Calculated properties

formula, symmetry, method, energy above hull [meV/atom], cohesive energy [eV/atom], states at Fermi level [per eV per atom], unenhanced Sommerfeld coefficient [mJ/(mol K²)], density [g/cm³], formation energy with spin-orbit coupling [eV/atom]
SrAu₄Al, "Cmcm, No. 63", r2SCAN, 93, 3.68, 0.29, 4.14, 12.15, -0.500
BaSbBr, "P2₁/m, No. 11", r2SCAN+rVV10, 0.0, 3.93, 0.005, 0.036, 5.55, -1.762